Q: What does r2SCAN+rVV10 give for C$_{6}$H$_{4}$ClOTl [I$\bar{4}$, tetragonal]?
A: The heat of formation is -0.19 eV atom⁻¹.

Q: What does r2SCAN+rVV10 give for La3BiNTe [P21/m]?
A: The V/N is 33.5 Å3/atom.

Task: estimate the HSE06 result for N on C's site next to P on C's site in 4H-SiC [P63mc] (remark: shallow levels aren't counted).
Answer: maximum stable charge 2 e and min. stable charge state 0 e

Q: What does r2SCAN give for Zr3Ta2Ge3 [P63/mcm]?
A: The heat of formation is -0.74 eV atom⁻¹.

Task: estimate the r2SCAN+rVV10 result for the (10-14) surface of SrCdInSb2 [R-3m].
Answer: work function Φ 3.69 eV

Q: What does PBEsol give for Ir3 Ni1 Ru2 Sc6 [C2/m, monoclinic] (+1% strain applied along the [010] axis)?
A: The lowest q = 0 optical phonon frequency ν$_{opt}$ (minus sign if imaginary) is 101.6 cm⁻¹.

Q: What does r2SCAN give for Al3 Ba1 Zn2 [P6/mmm, hexagonal]?
A: The N(E$_{F}$) is 0.39 per eV per atom.

Q: What does HSE06 give for Lu1 Sb1 Se1 [I4/mmm, tetragonal]?
A: The V/N is 24.4 Å3/atom.

Q: What does r2SCAN give for Nb1 O8 P2 Sr1 [C2/m, monoclinic]?
A: The electron DOS mass m$_{de}$ is 4.7 m0, the effective density of states in the conduction band at 300 K is 2.5e+20 per cm³, the energy offset of the next same-spin conduction band is 0.15 eV, the hole eff. mass is 17 m0, the effective hole mass for density of states calculations is 16 m0 and the effective density of states for holes at T = 300 K is 1.6e+21 per cm³.

Q: What does r2SCAN+rVV10 give for hexagonal BN(0001) on SnSe$_{2}$(0001)?
A: The work of separation per unit area is 0.298 J/m², the minimum distance across the interface d$_{min}$ is 3.40 Å and the interface dipole is -0.247 eV.

Task: estimate the PET-OMat-S (machine-learned potential) result for Mg2 Pb8 S1 Se4 Te5 [Amm2, orthorhombic].
Answer: heat of formation -0.54 eV atom⁻¹

Task: estimate the HSE06 result for As1 In6 P3 Sb2 [C2/m, monoclinic].
Answer: average DOS within approximately ±0.4 eV of the Fermi level 0.363 states/eV per atom and formation energy referenced to the C2/m phases of In$_{2}$PSb and In$_{2}$PAs 7.169 meV per atom